First-principles data

r²SCAN+rVV10 predicts that triclinic C26H24Cd2N6O14 (P-1) has a compression modulus of 12 GPa.

r²SCAN+rVV10 gives V-phase Sc2AlSi2 a compression modulus of 109 GPa.